| compound | symmetry | case | method | remark | result |
|---|---|---|---|---|---|
| beta-gallium(II) sulfide | P6$_{3}$/mmc, hexagonal | Ga vacancy ($\mathrm{V_{Ga}}$) | r2SCAN+rVV10 with HSE06 band edges | further charges may be stable | zero-phonon line (ZPL) for electron capture at q = 0 2.01 eV; reorganisation energy λ for electron capture by a centre of charge 0 0.14 eV; free-to-bound emission peak (radiative electron capture, initial q = 0) 1.87 eV; full width at half maximum of the emission band at 300 K for electron capture at charge 0 0.20 eV |
| rhombohedral BaNiCr$_{2}$O$_{8}$ (barium nickel chromium oxide) | R$\bar{3}$, rhombohedral | - | r2SCAN+U | - | elastic modulus c$_{15}$ 1.2 GPa |
| cubic Zr$_{4}$MoZn$_{3}$ intermetallic | Im$\bar{3}$m, cubic | - | r2SCAN | - | net magnetic moment μ 0.00 μ_B/atom |
| MgAl2O4 spinel | Fd-3m | Mg vacancy | r2SCAN with HSE06 band edges | - | zero-phonon line (ZPL) for electron capture at q = -1 4.25 eV; reorganisation energy λ for electron capture by a centre of charge -1 1.39 eV; avg. phonon energy (e⁻ capture at q = -1) 80 meV; lower bound to the Huang-Rhys S factor for electron capture at a centre in charge state -1 17.5; classical barrier for nonradiative electron capture in the -1 charge state 1.47 eV; free-to-bound emission peak (radiative electron capture, initial q = -1) 2.86 eV |
| tin disulfide | - | 2D slab | PBEsol | - | electron affinity (EA) 5.20 eV |
| tetragonal Sn$_{4}$S$_{5}$ (tin sulfide) | I4/m, tetragonal | - | r2SCAN+rVV10 | - | width of the hyperbolic frequency range 0.00 eV; average interband ε₂ between 800 and 2500 nm 11 |
| monoclinic Pt$_{2}$SnSe$_{6}$ (platinum tin selenide) | C2/m, monoclinic | - | r2SCAN+rVV10 | - | Pt RMS displacement per axis at 0 K 0.029 angstrom; Sn RMS displacement per axis at 0 K 0.037 angstrom; Se RMS displacement per axis at 0 K 0.040 angstrom |
| orthorhombic CaSc$_{2}$Te$_{4}$ (calcium scandium telluride) | Imma, orthorhombic | - | r2SCAN shifted to the HSE06 gap with spin–orbit coupling | - | index of refraction along a at a wavelength of 589 nm 3.77; refractive index n along [010] at λ = 589 nm 3.57; refractive index at 589 nm for light polarized along c 3.90 |
| BaNi5P3 | Cmcm | - | r2SCAN | - | width of the hyperbolic frequency range 0.00 eV; average interband ε₂ between 800 and 2500 nm 33 |
| cubic LaRhP (lanthanum rhodium phosphide) | P2$_{1}$3, cubic | - | r2SCAN | - | ω$_{p}$ 1.59 eV; v$_{F}$,rms 2.13 ×10⁵ m/s; electrical resistivity times electron MFP 46.1 ×10⁻¹⁶ Ω m² |
| trigonal Ge$_{2}$Si | P$\bar{3}$m1, trigonal | (10$\bar{1}$0) facet, film thickness: 10.3 Å, termination: H | HSE06 | - | theoretical energy band gap 1.67 eV |
| BaCaZnP2 | Cmc21 | - | r2SCAN+rVV10 | without LO-TO splitting | ω$_{max}$(Γ) 295 cm⁻¹ |
| orthorhombic SrMg$_{2}$Ni intermetallic | Cmcm, orthorhombic | - | r2SCAN | - | minimum magnesium–nickel bond distance d$_{min}$ 2.70 angstrom; minimum strontium–nickel bond distance d$_{min}$ 3.17 angstrom |
| orthorhombic Fe$_{2}$ScOsO$_{8}$ (iron scandium osmium oxide) | Cmmm, orthorhombic | - | r2SCAN+U | - | E$_{hull}$ 63 meV atom⁻¹; ρ 6.00 g/cm^3; spin-orbit-corrected formation energy per atom -1.907 eV per atom |
| cubic WScBaNaO$_{6}$ | F$\bar{4}$3m, cubic | (210) facet | r2SCAN | - | surface energy 1.23 J/m^2 |
| monoclinic CuAg$_{6}$ intermetallic | C2/m, monoclinic | - | r2SCAN | - | Fermi-level DOS projected onto Cu 3d orbitals (per eV per Cu atom) 0.084; Fermi-level DOS projected onto Ag 4d orbitals (per eV per Ag atom) 0.040 |
| rhombohedral ScMgPd$_{4}$Sn$_{2}$ intermetallic | R$\bar{3}$m, rhombohedral | - | r2SCAN | - | reflectance (λ = 450 nm) 41 %; reflectance (λ = 550 nm) 46 %; reflectance (λ = 633 nm) 43 %; reflectance (λ = 650 nm) 42 % |
| monoclinic SrAg$_{2}$RhF$_{8}$ (strontium silver rhodium fluoride) | P2/m, monoclinic | neutral Ag vacancy ($\mathrm{V_{Ag}}$), 36-atom supercell, referenced to the pure elements | PBEsol | doubtful: the cell isn't fully relaxed | formation enthalpy 0.67 eV |
| monoclinic V$_{4}$Ta$_{2}$Ge$_{3}$N$_{3}$ | C2/c, monoclinic | - | r2SCAN | - | V/N 12.4 Å^3/atom |
| orthorhombic Rh$_{4}$Cu$_{2}$B$_{3}$ (rhodium copper boride) | Amm2, orthorhombic | - | r2SCAN | metallic, and in good metals electrons carry most of the heat | bulk/shear modulus ratio 2.56; speed of sound (longitudinal) 6.14 km s⁻¹; transverse sound velocity 3.11 km s⁻¹; average sound speed v$_{avg}$ 3.49 km s⁻¹; θ$_{Debye}$ 467 K; amorphous limit of the lattice thermal conductivity 1.4 W m-1 K-1 |
| MnPtH6 | R-3 | - | PBEsol | - | net magnetic moment μ 0.00 μ_B/atom |
| monoclinic K$_{2}$BaThO$_{4}$ (potassium barium thorium oxide) | P2/m, monoclinic | - | r2SCAN | - | theoretical E$_{g}$^dir 3.57 eV; theoretical electronic band gap E$_{g}$ with SOC included 3.45 eV |
| cubic Ni$_{9}$S$_{8}$ (nickel sulfide) | Fm$\bar{3}$m, cubic | - | r2SCAN | - | bulk modulus B$_{0}$ 103 GPa |
| scheelite-type ZnCaF$_{4}$ | - | - | HSE06 | - | theoretical E$_{g}$^dir 7.76 eV |